YRu4Si2 [P42/mnm] | DFT (r2SCAN) | Y 4d partial density of states at the Fermi level per eV per Y atom: 0.35 | Ru 4d partial density of states at the Fermi level per eV per Ru atom: 1.09 | Si 3p partial density of states at the Fermi level per eV per Si atom: 0.13
RuMgY$_{3}$ [Fmmm, #69] | DFT (r2SCAN) | Y 4d partial density of states at the Fermi level per eV per Y atom: 1.11 | Ru 4d partial density of states at the Fermi level per eV per Ru atom: 0.44
Bi$_{2}$Ti$_{2}$CaO [P4/mmm, #123] | DFT (r2SCAN) | Ca 3d partial density of states at the Fermi level per eV per Ca atom: 0.091 | Ti 3d partial density of states at the Fermi level per eV per Ti atom: 0.39 | Bi 6s partial density of states at the Fermi level per eV per Bi atom: 0.008 | Bi 6p partial density of states at the Fermi level per eV per Bi atom: 0.24 | O 2p partial density of states at the Fermi level per eV per O atom: 0.026
Fe$_{2}$YB$_{6}$ [Immm, #71] | DFT (r2SCAN) | Y 4d partial density of states at the Fermi level per eV per Y atom: 0.11 | Fe 3d partial density of states at the Fermi level per eV per Fe atom: 0.64 | B 2p partial density of states at the Fermi level per eV per B atom: 0.097
In$_{5}$Li$_{2}$ [P4/mbm, #127] | DFT (r2SCAN) | In 5s partial density of states at the Fermi level per eV per In atom: 0.082 | In 5p partial density of states at the Fermi level per eV per In atom: 0.40
Nb$_{4}$SnSe$_{8}$ [C2/m, #12] | r2SCAN+rVV10 | Sn 5s partial density of states at the Fermi level per eV per Sn atom: 0.016 | Sn 5p partial density of states at the Fermi level per eV per Sn atom: 0.21 | Nb 4d partial density of states at the Fermi level per eV per Nb atom: 1.11 | Se 4p partial density of states at the Fermi level per eV per Se atom: 0.16
Zn$_{3}$MgBa$_{2}$Si$_{4}$ [P-4m2, #115] | DFT (r2SCAN) | Ba 5d partial density of states at the Fermi level per eV per Ba atom: 0.16 | Zn 3d partial density of states at the Fermi level per eV per Zn atom: 0.014 | Si 3p partial density of states at the Fermi level per eV per Si atom: 0.40
Pd$_{2}$BaGe$_{2}$ [Cmcm, #63] | DFT (r2SCAN) | Ba 5d partial density of states at the Fermi level per eV per Ba atom: 0.22 | Pd 4d partial density of states at the Fermi level per eV per Pd atom: 0.18 | Ge 4s partial density of states at the Fermi level per eV per Ge atom: 0.041 | Ge 4p partial density of states at the Fermi level per eV per Ge atom: 0.32
Y2RuB6 [Pbam] | DFT (r2SCAN) | Y 4d partial density of states at the Fermi level per eV per Y atom: 0.20 | Ru 4d partial density of states at the Fermi level per eV per Ru atom: 0.14 | B 2p partial density of states at the Fermi level per eV per B atom: 0.032
InCu$_{6}$O$_{8}$Cl [Fm-3m, #225] | DFT (r2SCAN) | Cu 3d partial density of states at the Fermi level per eV per Cu atom: 0.15 | In 5s partial density of states at the Fermi level per eV per In atom: 0.00 | In 5p partial density of states at the Fermi level per eV per In atom: 0.012 | Cl 3p partial density of states at the Fermi level per eV per Cl atom: 0.015 | O 2p partial density of states at the Fermi level per eV per O atom: 0.14
NiTa$_{5}$ [C2/m, #12] | DFT (r2SCAN) | Ta 5d partial density of states at the Fermi level per eV per Ta atom: 0.67 | Ni 3d partial density of states at the Fermi level per eV per Ni atom: 0.66
Pu$_{2}$NpF$_{11}$ [Ibam, #72] | r2SCAN+U | Np 6d partial density of states at the Fermi level per eV per Np atom: 0.004 | Np 5f partial density of states at the Fermi level per eV per Np atom: 0.061 | Pu 6d partial density of states at the Fermi level per eV per Pu atom: 0.004 | Pu 5f partial density of states at the Fermi level per eV per Pu atom: 2.84 | F 2p partial density of states at the Fermi level per eV per F atom: 0.018
AuAg$_{2}$Pd$_{6}$ [Fmmm, #69] | DFT (r2SCAN) | Pd 4d partial density of states at the Fermi level per eV per Pd atom: 1.21 | Ag 4d partial density of states at the Fermi level per eV per Ag atom: 0.097 | Au 5d partial density of states at the Fermi level per eV per Au atom: 0.33
MgNi4As2 [P42/mnm] | DFT (r2SCAN) | Ni 3d partial density of states at the Fermi level per eV per Ni atom: 0.60 | As 4s partial density of states at the Fermi level per eV per As atom: 0.036 | As 4p partial density of states at the Fermi level per eV per As atom: 0.38
Zr$_{5}$CN$_{4}$ [R-3m, #166] | DFT (r2SCAN) | Zr 4d partial density of states at the Fermi level per eV per Zr atom: 0.46 | C 2p partial density of states at the Fermi level per eV per C atom: 0.12 | N 2p partial density of states at the Fermi level per eV per N atom: 0.11
Sn$_{2}$Pt$_{9}$Zr [P4/mmm, #123] | DFT (r2SCAN) | Zr 4d partial density of states at the Fermi level per eV per Zr atom: 0.028 | Pt 5d partial density of states at the Fermi level per eV per Pt atom: 0.33 | Sn 5s partial density of states at the Fermi level per eV per Sn atom: 0.002 | Sn 5p partial density of states at the Fermi level per eV per Sn atom: 0.088